DFT results

Task: estimate the r2SCAN result for Ba2PdS [Imma].
Answer: cell volume (32 atoms) 1074 Å³

Task: estimate the MACE-MPA-0 (machine-learned potential) result for La4AlSbSe2 [P2/m].
Answer: cell volume 250.5 Å³ and number of formula units Z 1

Q: What does PBE give for H4 Si15 [F-43m, #216]?
A: The unit cell volume is 1362 Å³ and the number of atoms in the cell is 76.

Task: estimate the r2SCAN result for Al2 Li4 Si1 [R-3m, #166].
Answer: unit cell volume (hexagonal axes) 318.6 Å³, number of atoms in the cell 21 and volume per atom 15.17 Å³

Task: estimate the r2SCAN+U result for Cu1 O4 Y2 [Cmce, #64].
Answer: volume of the unit cell (Z = 4) 351.4 Å³

Q: What does PBE give for VCoB3 [Cmcm]?
A: The unit-cell volume is 156.4 Å³ and the number of formula units Z is 4.

Q: What does r2SCAN+rVV10 give for Cr1 Rb2 Se2 [Ibam, #72]?
A: The volume of the conventional unit cell (Z = 4) is 645.8 Å³.

Q: What does r2SCAN give for Na3 S15 Sc7 Zr3 [Cm, #8]?
A: The unit cell volume is 1176 Å³, the number of formula units Z is 2 and the volume per atom is 21.00 Å³.

Q: What does MACE-MPA-0 (machine-learned potential) give for Ca2 Ir2 O5 [P4/mmm, #123]?
A: The unit cell volume is 119.4 Å³ and the number of formula units Z is 1.

Q: What does MACE-MPA-0 (machine-learned potential) give for Ga2 Pd1 Y1 [R-3m, #166]?
A: The unit cell volume (hexagonal axes, Z = 3) is 237.1 Å³ and the volume per atom is 19.76 Å³.

Task: estimate the r2SCAN+D3(BJ) result for As1 Ga1 In1 P1 [R3m, #160].
Answer: cell volume (hexagonal axes) 287.0 Å³ and number of atoms in the cell 12

Q: What does MACE-MPA-0 (machine-learned potential) give for Al1 Ga1 In8 P4 Sb6 [C2, #5]?
A: The conventional cell volume is 1224 Å³ and the number of atoms in the cell is 40.

Q: What does r2SCAN+rVV10 give for Ir2 Se3 Te3 [R-3, #148]?
A: The unit-cell volume (hexagonal axes, 48 atoms) is 1174 Å³ and the volume per atom is 24.45 Å³.

Task: estimate the SOGGA result for Ag3Cu [P63/mmc].
Answer: cell volume V 121.7 Å³ and number of formula units Z 2

Task: estimate the PBE result for calcite-type InBO3 [R-3c, #167].
Answer: cell volume V (hexagonal axes, 30 atoms) 326.8 Å³ and volume per atom 10.89 Å³

Q: What does PBEsol give for Cd1 Mg2 O16 W4 Zn1 [C2, #5]?
A: The unit-cell volume is 545.6 Å³ and the number of formula units Z is 2.

Task: estimate the r2SCAN result for Al1 As2 Ge1 Li1 Si6 [P3m1, #156].
Answer: conventional cell volume 231.4 Å³ and number of formula units Z 1

Task: estimate the PBEsol result for Ba1 Br6 K1 Rb1 Sr1 [R3, #146].
Answer: volume of the unit cell (hexagonal axes) 1211 Å³, number of formula units Z 3 and volume per atom 40.37 Å³

Q: What does r2SCAN give for Ir3 Li3 Si2 Sn1 Ti3 [Imm2, #44]?
A: The volume of the unit cell is 334.8 Å³ and the number of formula units Z is 2.

Q: What does PET-OMat-S (machine-learned potential) give for MoReNi4 [C2/m]?
A: The unit-cell volume is 146.0 Å³ and the number of formula units Z is 2.

Q: What does PBEsol give for HgIn4As4Te [R3m]?
A: The conventional cell volume (hexagonal axes, 30 atoms) is 883.0 Å³.

Task: estimate the HSE06 result for Gd1 In3 Pd2 [P6/mmm, #191].
Answer: volume of the unit cell (Z = 1) 128.6 Å³

Q: What does PBE give for Al2 As3 Ga2 Sb1 [R3m, #160]?
A: The unit cell volume (hexagonal axes, 24 atoms) is 607.2 Å³.

Q: What does r2SCAN give for Cs1 Fe1 Os1 Sc4 Te2 [P4/mmm, #123]?
A: The volume of the conventional unit cell is 242.8 Å³ and the number of atoms in the cell is 9.